crystal, symmetry, system, theory, result
monoclinic YCrO₄F, "C2/m, #12", conduction electrons, r²SCAN + SOC, highest power factor over relaxation time (300 K) 5.7 ×10¹⁰ W/(m K² s); highest power factor over relaxation time (600 K) 12 ×10¹⁰ W/(m K² s); highest power factor over relaxation time (900 K) 15 ×10¹⁰ W/(m K² s)
LaTaSn, P4/nmm, -, r2SCAN, mean Bader basin volume (La) 26.6 Å³; mean Bader basin volume (Ta) 21.2 Å³; mean Bader basin volume (Sn) 31.6 Å³
monoclinic Cs₂RbGe₂Br₇, "C2/m, #12", Ge-site Ga (GaGe), r²SCAN+rVV10 with HSE06 band edges, transition level above valence band (0/-1) 0.89 eV; transition level below conduction band (0/-1) 0.88 eV
orthorhombic MgZn₃Se₃Te, "Amm2, #38", -1.5% biaxial strain in the (001) plane, r2SCAN, "energy relative to the unstrained cell 2.473 meV/atom; mean in-plane stress, positive in tension -1.070 GPa"